First-principles data

| formula | symmetry | functional | result |
|---|---|---|---|
| tetragonal Ag<sub>2</sub>CdGeS<sub>4</sub> | I-42m | HSE06 | unit cell volume (Z = 2) 372.1 Å³ |
| monoclinic ScGe<sub>2</sub>GaSeS<sub>4</sub> | Cm | PBEsol | unit cell volume (Z = 2) 364.0 Å³ |
| hexagonal SnGe | P-6m2 | GFN1-xTB (tight binding) | unit cell volume 113.4 Å³; number of formula units Z 2 |
| rhombohedral Y<sub>2</sub>Rh<sub>3</sub>Ge | R-3m | HSE06 | unit cell volume (hexagonal axes) 315.8 Å³; number of formula units Z 3 |